DFT results

r2SCAN+rVV10 run on CsRb2CrF6 (space group Fm-3m) (remark: another spin order may be lower) finished: magnetic moment per formula unit = 3.0 μB
r2SCAN run on Ag2AlO2 (space group R-3m) finished: magnetic moment per formula unit = 0.00 μB
r2SCAN run on GaMg2SbO6 (space group R3) finished: magnetic moment per formula unit = 0.00 μB
r2SCAN run on Be3Ni4Si (space group R-3m) finished: magnetic moment per formula unit = 0.00 μB
r2SCAN run on Ir5NiSi2 (space group Fmm2) finished: magnetic moment per formula unit = 1.2 μB
PBE run on TbTiGe (space group P4/nmm) (remark: 4f moments left out) finished: magnetic moment per formula unit = 0.22 μB
r2SCAN run on BaZnO (space group P4/mmm) finished: magnetic moment per formula unit = 0.00 μB
r2SCAN+rVV10 run on Be3Li2K2F10 (space group P2/c) finished: magnetic moment per formula unit = 0.00 μB
PBE run on FeCoRuSi (space group F-43m) finished: magnetic moment per formula unit = 4.69 μB
LDA run on Mn4NiCo3 (space group Im-3m) finished: magnetic moment per formula unit = 15.67 μB
r2SCAN run on VO3 (space group P6322) (remark: another spin order may be lower) finished: magnetic moment per formula unit = 1.0 μB
PBEsol run on Co3Ti2Lu (space group P4/mmm) finished: magnetic moment per formula unit = 0.22 μB